Simulation summary

stannite Cu2ZnGeS4 (space group I-42m)
functional: Boltzmann equation in r²SCAN
share of the lattice thermal conductivity that is tunnelling between modes at 300 K by the Boltzmann equation in r2SCAN: 1.78 %
ratio of the best direction's lattice thermal conductivity to the worst's at 300 K by the Boltzmann equation in r2SCAN: 1.15
lattice thermal conductivity in its worst direction at 300 K by the Boltzmann equation in r2SCAN: 8.39 W/(m K)
mean width of the phonons, as a share of their frequency, at 300 K by the Boltzmann equation in r2SCAN: 2.40 %
mean lattice thermal conductivity in r2SCAN at 300 K: 9.2 W/(m K)